Crystal & Symmetry & System & Method & Remark & Result \\
\hline
trigonal AlWZrC & P-3m1 & - & MACE-MPA-0 (machine-learned potential) & - & lowest q = 0 optical phonon frequency ν_opt (minus sign if imaginary) 57.65 1/cm \\
hexagonal BN & - & +3.6% shear, axes [11-20] and [0001] & r²SCAN+rVV10 & - & lowest q = 0 optical phonon frequency ν_opt (minus sign if imaginary) 51.06 1/cm \\
monoclinic Al4Sc3YGe4 & Cm & - & DFT (r2SCAN) & - & lowest q = 0 optical phonon frequency ν_opt (minus sign if imaginary) 112.1 1/cm \\
cubic CuBC4N4 & P-43m & -2.4% isotropic strain within the (111) plane & DFT (PBEsol) & - & lowest q = 0 optical phonon frequency ν_opt (minus sign if imaginary) 74.29 1/cm; direction-averaged optical dielectric constant 3.304; n∞ (orientational average) 1.818; Δn (ne − no) 0.039 \\
Ba4Hf3O10 & I4/mmm & - & DFT (PBEsol) & - & lowest q = 0 optical phonon frequency ν_opt (minus sign if imaginary) 50.07 1/cm \\
cubic Cu4AgTa & F-43m & - & DFT (r2SCAN) & - & lowest q = 0 optical phonon frequency ν_opt (minus sign if imaginary) 105.6 1/cm \\
monoclinic InBa2Si3 & Cm & - & PET-OMat-S (machine-learned potential) & - & lowest q = 0 optical phonon frequency ν_opt (minus sign if imaginary) 55.78 1/cm \\
triclinic ordered ZnSn0.75Ge0.25N2 & P1 & 10 GPa & DFT (r2SCAN) & - & lowest q = 0 optical phonon frequency ν_opt (minus sign if imaginary) 100.5 1/cm \\
tetragonal MnLiSb & P4/nmm & - & MACE-MPA-0 (machine-learned potential) & not the ground state & lowest q = 0 optical phonon frequency ν_opt (minus sign if imaginary) 34.09 1/cm \\
In3AlAs2Sb2 & Pmm2 & +3% uniaxial strain along [010] & GAM & - & lowest q = 0 optical phonon frequency ν_opt (minus sign if imaginary) 41.68 1/cm \\
rhombohedral MoNbVP3 & R3 & -0.8% isotropic strain within the (0001) plane & DFT (PBEsol) & - & lowest q = 0 optical phonon frequency ν_opt (minus sign if imaginary) 207.3 1/cm \\
LaCuS2 & P3m1 & +1.5% shear strain between [0001] and [1-100] & DFT (r2SCAN) & - & lowest q = 0 optical phonon frequency ν_opt (minus sign if imaginary) 50.41 1/cm \\